Computed values

| Formula | Space group | System | Method | Remark | Result |
|---|---|---|---|---|---|
| PtGe2/Si(100) Schottky contact | - | - | r2SCAN | - | specific interfacial energy 0.45 J m-2 |
| SrAgAu2Ge | Imm2 | - | r2SCAN | - | partial DOS of Sr 4d states at EF per eV and Sr atom 0.38; partial DOS of Ag 4d states at EF per eV and Ag atom 0.070; partial DOS of Au 5d states at EF per eV and Au atom 0.11; partial DOS of Ge 4s states at EF per eV and Ge atom 0.055; partial DOS of Ge 4p states at EF per eV and Ge atom 0.75 |
| TlV5Se8 | Cm | - | r2SCAN | - | bulk modulus K 56 GPa |
| monoclinic YTaO4(001) deposited on stannite Cu2CdSnTe4(101) | - | - | r2SCAN+rVV10 with HSE06 band edges | - | valence band lineup (YTaO4 measured from Cu2CdSnTe4) -3.73 eV; conduction band lineup (YTaO4 measured from Cu2CdSnTe4) 1.39 eV |
| CaGa2O4 | P21/c | Ga vacancy, site 4e at 0.3 0.1 0.89 | r2SCAN with HSE06 band edges | further charges may be stable | ZPL (h⁺ capture at q = -3) 2.73 eV; reorganisation energy λ for hole capture by a centre of charge -3 1.05 eV; ⟨ħω⟩ (h⁺ capture, initial q = -3) 31 meV; lower bound on the electron–phonon coupling strength (Huang–Rhys S) for hole capture at defect charge -3 34.1; classical barrier ΔEb for non-radiative hole capture in the -3 charge state 0.67 eV; free-to-bound emission peak (radiative hole capture, initial q = -3) 1.68 eV |
| AlGeTe3 | P-31m, #162 | at a temperature of 600 K | r2SCAN+rVV10 | - | κL along a 2.5 W/m-K; phonon thermal conductivity along b 2.5 W/m-K; lattice thermal conductivity κl in the c direction 0.53 W/m-K |
| LaPrAl2O6 | I-42m, #121 | neutral vacant O site (Va_O) | r2SCAN | 4f moments left out | E_f(VX) for the most electronegative element X 6.75 eV; change in total cell magnetization due to one vacancy 0.00 Bohr magnetons |
| Rb3Ag3P2 | R-3m | at 300 K | r2SCAN+rVV10 | - | lattice thermal conductivity κL 0.91 W/m-K; lattice thermal conductivity without isotope scattering 0.92 W/m-K; κL at 100 nm grain size 0.78 W/m-K; phononic thermal diffusivity 0.64 mm²/s; isochoric heat capacity per unit volume 1.43 MJ/(m³ K); heat-capacity-weighted anharmonic linewidth-to-frequency ratio in percent 2.9 |